Task: estimate the r²SCAN result for doubly substituted Ni2Al3 (Ni → Zn at 3 of 8 Ni sites, Al → Sb at 6 of 12 Al sites) (remark: it fails the test of stability).
Answer: volume change on formation from the elements -3.85 %, enthalpy of formation -0.124 eV/atom and signed distance to the convex hull of competing phases (negative if stable) 0.26 eV/atom

Task: estimate the r²SCAN result for doubly substituted AgIn (Ag → Fe at 3 of 10 Ag sites, In → Pb at 5 of 10 In sites) (remark: it fails the test of stability).
Answer: volume change on formation from the elements -1.96 %, enthalpy of formation 0.1881 eV/atom and signed distance to the convex hull of competing phases (negative if stable) 0.2195 eV/atom

Task: estimate the r²SCAN result for AgIn with Zn on 5 of 10 Ag sites (remark: it fails the test of stability).
Answer: volume change on formation from the elements 0.767 %, enthalpy of formation 0.0444 eV/atom and signed distance to the convex hull of competing phases (negative if stable) 0.077 eV/atom

Q: What does r²SCAN give for Ag3Sb with Ni on 4 of 18 Ag sites (remark: it fails the test of stability)?
A: The volume change on formation from the elements is -9.06 %, the enthalpy of formation is 0.0779 eV/atom and the signed distance to the convex hull of competing phases (negative if stable) is 0.17 eV/atom.

Task: estimate the r²SCAN result for PtIn2 with lead occupying 6 out of 14 indium sites.
Answer: volume change on formation from the elements -1.94 %, enthalpy of formation -0.435 eV/atom and signed distance to the convex hull of competing phases (negative if stable) 0.0103 eV/atom

Q: What does r²SCAN give for FeSn2 with Ag on 4 of 8 Fe sites and Pb on 8 of 16 Sn sites?
A: The volume change on formation from the elements is -4.86 %, the enthalpy of formation is 0.109 eV/atom and the signed distance to the convex hull of competing phases (negative if stable) is 0.11 eV/atom.

Task: estimate the r²SCAN result for doubly substituted CuAl (Cu → Pt at 2 of 10 Cu sites, Al → Bi at 2 of 10 Al sites) (remark: it fails the test of stability).
Answer: volume change on formation from the elements -3.40 %, enthalpy of formation -0.239 eV/atom and signed distance to the convex hull of competing phases (negative if stable) 0.19 eV/atom

Task: estimate the r²SCAN result for doubly substituted PtGa (Pt → Co at 1 of 12 Pt sites, Ga → Al at 5 of 12 Ga sites).
Answer: volume change on formation from the elements -10.8 %, enthalpy of formation -0.812 eV/atom and signed distance to the convex hull of competing phases (negative if stable) 0.011 eV/atom